According to r2SCAN+U and HSE06, monoclinic UMo5O16 (P2, No. 3) has a frequency ω of the strongest infrared-active mode of 610 cm^-1, an infrared intensity I_IR of the strongest IR-active phonon of 4174 km/mol, a summed IR intensity ΣI_IR of 32147 km/mol and a highest polar longitudinal optical phonon frequency of 1023 cm^-1.

According to r2SCAN+rVV10, a cubic YAg(110)/orthorhombic SrV2O6(101) stack has a smallest cross-interface atomic separation of 2.09 Å and an interface dipole Δ of -0.61 eV.

According to rVV10, a sheet of Mo2S3Te (Pmc21) (1 layer) has a cleavage energy of 0.47 J m-2.

According to r2SCAN+rVV10, monoclinic Ag2IrF8 (C2/m, No. 12) has an atomic volume of 14.0 A^3/atom.

At the r2SCAN level, hexagonal NbCr2 (P63/mmc, No. 194) shows a 11 component of the elastic stiffness tensor in Voigt notation of 349 GPa, a 12 component of the elastic stiffness tensor in Voigt notation of 199 GPa, a 13 component of the elastic stiffness tensor in Voigt notation of 180 GPa, a 33 component of the elastic stiffness tensor in Voigt notation of 305 GPa and a 44 component of the elastic stiffness tensor in Voigt notation of 51.6 GPa.

According to HSE06, monoclinic ordered Cs0.5Rb0.25K0.25CdP (C2/m, No. 12) has a ρ_calc of 4.276 g/cm^3, a mean distance to the closest neighbouring atom of 2.948 Å, a unit-cell edge length a of 23.34 Å, a cell length b of 4.427 Å, a c of 7.669 Å and a lattice angle β of the conventional cell of 109.1 degrees.

At the r2SCAN+rVV10 with HSE06 band edges level, Pnma MoO3(100) on I41/amd TiO2(112) shows a hole barrier from MoO3 into TiO2 of -1.78 eV and an electron barrier from TiO2 into MoO3 of -2.17 eV.

According to r2SCAN, cubic cadmium polonide (CdPo) (F-43m, No. 216) has an E_f of -0.37 eV/atom.

At the a learned potential level, amorphous Te51As34Ge15 shows a volumetric mass density of 5.180 g/cm^3, an atom density of 30.752 atoms/nm³ and a mean coordination number (MCN) of 2.716.

At the r2SCAN+rVV10 level, cubic In7Cl9 (Pa-3, No. 205) shows an electron effective mass m* of 1.20 m_0.

According to r2SCAN+rVV10, rhombohedral Rb3Tl3HgCl8 (R-3m, No. 166) has an atomic volume of 34.8 A^3/atom.

According to HSE06 with spin–orbit coupling, electron carriers in sibirskite (CaBO2(OH)) has a maximum power factor per unit relaxation time (PF/τ) at 300 K of 3.0 ×10¹⁰ W/(m K² s), a maximum power factor per unit relaxation time (PF/τ) at 600 K of 8.5 ×10¹⁰ W/(m K² s) and a maximum power factor per unit relaxation time (PF/τ) at 900 K of 16 ×10¹⁰ W/(m K² s).

According to r2SCAN, Rb4CdP2 (R-3m) has an atomic volume of 40.6 A^3/atom.

At the HSE06 level, rhombohedral ZrSnO3 (R-3, No. 148) shows a valence-band N_v*K* at the HSE06 level of 1.0, a HSE06 hole effective mass along the lightest direction of 0.57 m_0, a maximum effective mass of holes over all directions with the HSE06 hybrid functional of 0.64 m_0, a minimum same-k energy spacing between the topmost valence band and the next near the valence band maximum in HSE06 of 2.18 eV, an assured hole Fermi surface complexity factor (HSE06) of 1.0 and an assured m*_DOS,h (HSE06) of 0.57 m_0.

At the r2SCAN+rVV10 with HSE06 band edges level, a V(Se) center in monoclinic Ag2CdSnSe3S (Cm, No. 8) (site 2a: 0.63 0 0.23) (remark: further charges may be stable) shows a transition level (0/2+) above E_v of 0.11 eV and a transition level (0/2+) below E_c of 0.71 eV.

At the r2SCAN+U+rVV10 level, triclinic CaCo2Mn4O12 (P1, No. 1) shows a 44 component of the elastic stiffness tensor in Voigt notation of 20.2 GPa, a 55 component of the elastic stiffness tensor in Voigt notation of 19.6 GPa, a 66 component of the elastic stiffness tensor in Voigt notation of 130 GPa, a 14 component of the elastic stiffness tensor in Voigt notation of 0.6 GPa, a 15 component of the elastic stiffness tensor in Voigt notation of -3.5 GPa and a 16 component of the elastic stiffness tensor in Voigt notation of -0.9 GPa.